Within r²SCAN, on the structure from HSE06, HgBF4 (space group C2/m) is found to have an electronic contribution to the dielectric constant (r2SCAN) of 2.39.
cubic perovskite lithium barium fluoride was studied in r²SCAN, on the structure from HSE06, where its electronic contribution to the dielectric constant (r2SCAN) equals 2.49.
Within r²SCAN, on the structure from r²SCAN+rVV10, NaSnTeI (space group Pmm2) is found to have an electronic contribution to the dielectric constant (r2SCAN) of 16.04.
Within r²SCAN, on the structure from r²SCAN+rVV10, CLYC (cesium lithium yttrium chloride) is found to have an electronic contribution to the dielectric constant (r2SCAN) of 2.87.
NaLiB2C2N2H6 (space group P-3m1) was studied in r²SCAN, on the structure from HSE06, where its electronic contribution to the dielectric constant (r2SCAN) equals 2.42.